Computed values

| Formula | Space group | Case | Theory | Remark | Result |
|---|---|---|---|---|---|
| bromine | C2/m | pressure: 4 GPa | r2SCAN+D3(BJ) | - | longest Br bond length in the first coordination shell 2.339 Å; volume change -20.08 % |
| SrGaSi | P6̄m2 | Al substitutional on Ga, sublattice concentration 1/8 | MS-B86bl | doubtful: it includes the strain energy of another functional's geometry | substitution energy E_sub 0.14 eV |
| LaScₓIn₁₋ₓO₃ (x = 0.25)/LaₓBi₁₋ₓInO₃ (x = 0.5) heterostructure, (001) orientation, at the in-plane lattice constant of La₀.₅Bi₀.₅InO₃ | - | - | a dielectric-dependent hybrid+SOC | - | barrier height for holes going from LaSc₀.₂₅In₀.₇₅O₃ to La₀.₅Bi₀.₅InO₃ -0.469 eV; theoretical bandgap of LaSc₀.₂₅In₀.₇₅O₃ 5.431 eV; theoretical bandgap of La₀.₅Bi₀.₅InO₃ 3.988 eV |
| NdIr₂ | Fd3̄m | - | r2SCAN | - | perceptual lightness L* 85; redness (a*) 2; CIELAB b* (+ yellow, − blue) 5; chroma C* 5 |
| V3C2P | P63/mmc | - | r2SCAN | - | Bader partial charge averaged over V sites 1.46 e; Bader partial charge averaged over C sites -1.67 e; Bader partial charge averaged over P sites -1.04 e |
| EuPtAl₂ | R3̄m | - | HSE12s | - | atomic volume 22.6 A^3/atom |
| cubic BaO(100)/palmierite-type Ba₃P₂O₈(011̄5) heterojunction | - | - | r2SCAN+rVV10 with HSE06 band edges | - | barrier height for holes going from BaO to Ba₃P₂O₈ 2.17 eV; barrier height for electrons going from Ba₃P₂O₈ to BaO -1.67 eV |
| CsRb₂K₃Cl₆ | C2/m | - | r2SCAN+rVV10 | - | valence-band separation Ev1 − Ev2 0.00 eV |